Simulation summary

[HSE06] In2SiS in P-4m2: unit cell volume (Z = 1) = 108.8 Å³, volume per atom = 27.21 Å³
[r2SCAN] RhLaC₂ in #76: unit cell volume (Z = 4) = 242.9 Å³, volume per atom = 15.18 Å³
[PBE] Ti2Nb3 in I4/mmm: unit cell volume (Z = 2) = 176.3 Å³
[PBEsol] MgGa2SiAs4 in I-42m: unit cell volume (16 atoms) = 369.5 Å³, volume per atom = 23.09 Å³
[r2SCAN+rVV10] PuAg₂KCl₆ in #148: unit cell volume (hexagonal axes) = 845.1 Å³, number of formula units Z = 3
[LDA] Pb₂SiGe₃ in #8: unit cell volume (12 atoms) = 311.2 Å³
[r2SCAN] BeCuSc₂ in #225: unit cell volume = 265.3 Å³, number of atoms in the cell = 16
[PBE] Na₅In₃O₄ in #25: unit cell volume = 225.0 Å³, number of atoms in the cell = 12, volume per atom = 18.75 Å³
[r2SCAN] Al₂Ta₅C₃ in #166: unit cell volume (hexagonal axes, Z = 3) = 410.0 Å³
[r2SCAN] AlKO₂ in #194: unit cell volume = 88.99 Å³, number of atoms in the cell = 8
[r2SCAN+rVV10] Ba₁₂P₆N in #148: unit cell volume (hexagonal axes) = 2145 Å³, number of formula units Z = 3
[r2SCAN] TiWC in #33: unit cell volume (Z = 4) = 150.3 Å³
[HSE06] NbSrNO₂ in #99: unit cell volume = 70.46 Å³, number of formula units Z = 1, volume per atom = 14.09 Å³
[r2SCAN] GaCo₄Fe₃ in #123: unit cell volume = 91.76 Å³, number of formula units Z = 1
[SCAN] CsPH in P1: unit cell volume = 194.1 Å³, number of formula units Z = 2
[PBE+U] Ni3AlB6O15 in R3: unit cell volume (hexagonal axes, 75 atoms) = 812.2 Å³